Simulation summary

Ba3Ga2Al2O9 (space group C2, No. 5)
functional: DFT (r2SCAN)
crystal density: 4.58 g cm⁻³
energy relative to the most stable decomposition products: 56 meV atom⁻¹
cohesive energy E_c: 5.61 eV atom⁻¹

K2MnVO5 (space group Ima2, No. 46)
functional: r²SCAN+U
crystal density: 3.29 g cm⁻³
energy relative to the most stable decomposition products: 167 meV atom⁻¹

Pa2C2O (space group P-3m1)
functional: DFT (r2SCAN)
bulk modulus B_0: 170 GPa

InAlSiSe4 (space group I222, No. 23)
functional: hybrid DFT (HSE06)
volume: 29.5 Å^3/atom

Ti2CuGa (space group P4/mmm, No. 123)
functional: vdW-DF
volume: 15.7 Å^3/atom

Ca2PCl (space group R-3m)
functional: DFT (r2SCAN)
volume: 25.4 Å^3/atom

YScAu2Sn2 (space group P-4m2, No. 115)
functional: r²SCAN+rVV10
electron band mass: 0.45 m_e

Na3Cu3Se2S (space group Cmcm, No. 63)
functional: r²SCAN+rVV10
crystal density: 4.42 g cm⁻³
energy relative to the most stable decomposition products: 30 meV atom⁻¹
cohesive energy E_c: 3.44 eV atom⁻¹

HfAuIn (space group F-43m)
functional: DFT-PBEsol
volume: 21.8 Å^3/atom

InAuCuSb (space group P3m1, No. 156)
functional: DFT-PBEsol
softest optical mode frequency at q = 0 (negative if unstable): 84.05 cm^-1
300 K lattice-scattering resistivity in the basal plane: 8.549 μΩ cm
c-axis electron-phonon resistivity at room temperature: 12.98 μΩ cm
EPC constant λ: 0.360
conduction-electron mean free path at room temperature: 13.21 nm

LiYSe2 (space group P3m1, No. 156)
functional: hybrid DFT (HSE06)
calculated electronic band gap: 2.98 eV

Hg in 1000 nm of Ga19In17N36, doped to 3e16 cm⁻³
functional: VASP (HSE06 on PBE+U geometries)
defect level above the VBM: 0.7583 eV
open-circuit voltage: 1.34 V